compound, symmetry, theory, formation energy [eV atom⁻¹]
orthorhombic Ca(NH₂)Br, Imma, DFT-r2SCAN, -1.21